DFT results

Li₃GeS₃ [R3̄, no. 148] was studied in r2SCAN+rVV10, where its total magnetic moment per atom equals 0.00 μ_B/atom.
Within DFT (PBE), Li₈SnB [R3̄m, no. 166] is found to have a total magnetic moment per atom of 0.00 μ_B/atom.
Th₃In [P4₁22, no. 91] was studied in DFT (r2SCAN), where its total magnetic moment per atom equals 0.00 μ_B/atom.
Within r2SCAN+rVV10, Sr₂Pb₃In₆Te₅ [P4/mmm, no. 123] is found to have a total magnetic moment per atom of 0.00 μ_B/atom.
Within r2SCAN+rVV10, LaPtAu [Pnma, no. 62] is found to have a total magnetic moment per atom of 0.00 μ_B/atom.
Within DFT (r2SCAN), AgCo₈S₈ [Fm3̄m, no. 225] is found to have a total magnetic moment per atom of 0.00 μ_B/atom.
Tl₃NbTe₄ [I4̄2m, no. 121] was studied in r2SCAN+rVV10, where its total magnetic moment per atom equals 0.00 μ_B/atom.
Li₂CrF₄ [I4̄, no. 82] was studied in r2SCAN+U, where its total magnetic moment per atom equals 0.57 μ_B/atom.
Within DFT (r2SCAN), CsTlTa₂S₆ [P3m1, no. 156] is found to have a total magnetic moment per atom of 0.00 μ_B/atom.
Within r2SCAN+D4, PF3 [P63mc] is found to have a total magnetic moment per atom of 0.00 μ_B/atom.
Within r2SCAN+rVV10, Nb₂V₂O₇F₅ [P1, no. 1] is found to have a total magnetic moment per atom of 0.00 μ_B/atom.
ThMnAl₂ [Cmcm, no. 63] was studied in DFT (r2SCAN), where its total magnetic moment per atom equals 0.00 μ_B/atom.
Within DFT (r2SCAN), Ag2Co2SnS5 [C2] is found to have a total magnetic moment per atom of 0.00 μ_B/atom.
Mg2RhGa [F-43m] was studied in DFT (r2SCAN), where its total magnetic moment per atom equals 0.00 μ_B/atom.
Within DFT (r2SCAN), sapphire (alumina) is found to have a total magnetic moment per atom of 0.00 μ_B/atom.
Cs₄Cd₃ [P6₃/m, no. 176] was studied in DFT (r2SCAN), where its total magnetic moment per atom equals 0.00 μ_B/atom.
Within r2SCAN+rVV10, SrSbSe₂F [P2₁/c, no. 14] is found to have a total magnetic moment per atom of 0.00 μ_B/atom.
Within r2SCAN+rVV10, yttrium tritelluride (YTe₃) [Cmcm, no. 63] is found to have a total magnetic moment per atom of 0.00 μ_B/atom.
Mg₃In₂As₄ [P4̄2m, no. 111] was studied in rev-vdW-DF2, where its total magnetic moment per atom equals 0.00 μ_B/atom.
Within DFT (PBEsol), Ni₂PdBe₃ [P4/mmm, no. 123] is found to have a total magnetic moment per atom of 0.00 μ_B/atom.
Within HSEsol, KAlPoTe [I2₁2₁2₁, no. 24] is found to have a total magnetic moment per atom of 0.00 μ_B/atom.
SrZnPH [P3m1, no. 156] was studied in DFT (r2SCAN), where its total magnetic moment per atom equals 0.00 μ_B/atom.
Within DFT (r2SCAN), Cs₂CuAlF₆ [R3̄m, no. 166] is found to have a total magnetic moment per atom of 0.00 μ_B/atom.
Within DFT (PBE), CsCu₆P₂ [P4/mmm, no. 123] is found to have a total magnetic moment per atom of 0.00 μ_B/atom.